Calculated properties

Zr3Co2Ga4 (P-6), Ir substituting for Co (next to 3 Ga and 6 Zr), 1 in 6 / r2SCAN+rVV10 / electronic DOS in a window of about ±0.4 eV centered on the Fermi energy 0.468 states/eV per atom
orthorhombic ZnPdYLa (Amm2) / r2SCAN / Bader partial charge averaged over La sites 1.24 e / Bader partial charge averaged over Y sites 1.55 e / Bader partial charge averaged over Pd sites -1.69 e / Bader partial charge averaged over Zn sites -1.11 e
Pnma Sb2Se3 (101)/R-3m RbPrSe2 (10-11) heterointerface / r2SCAN+rVV10 with HSE06 band edges (remark: 4f levels left out) / VBO (Sb2Se3 relative to RbPrSe2) 0.378 eV / CBO (Sb2Se3 relative to RbPrSe2) -0.796 eV
dhcp La (P63/mmc), dilute Bi solute / r2SCAN (remark: it replaces La) / solution energy relative to the elemental solute -2.11 eV / ΔH_soln (at solute saturation) 0.64 eV / solute relaxation volume -21.8 Å³ per solute atom
trigonal MoZrTa2P4 (P3m1) / r2SCAN / mean atomic volume 16 A^3/atom
rhombohedral Sn7Cr8La21C12 (R3m) / r2SCAN / Bader partial charge averaged over La sites 1.43 e / Bader partial charge averaged over Cr sites 0.65 e / Bader partial charge averaged over Sn sites -2.01 e / Bader partial charge averaged over C sites -1.77 e
AlIn3P3Sb (Pm), -1.2% uniaxial strain along [100] / r2SCAN+SOC / E_strain 0.705 meV/atom / uniaxial tensile stress (negative in compression) -0.704 GPa
tetragonal PdRh9Mn2 (P4/mmm) / r2SCAN / bulk elastic modulus 227 GPa
Cs3In2Br9 (P63/mmc) / r2SCAN+rVV10 / E_above_hull 0.0 meV/atom / cohesive energy Ec 3.03 eV atom⁻¹ / ρ_calc 4.60 g/cm³
triclinic C2H8Cl2N4Se2Zn (P-1) / HSE06+D3 / theoretical band-gap energy 4.7 eV
rhombohedral Sr4Be2Al6O27B8 (R32) / HSE06 / theoretical band-gap energy 6.3 eV
Rb4NaH5 (R-3m) / r2SCAN / conduction-band effective mass 0.51 m0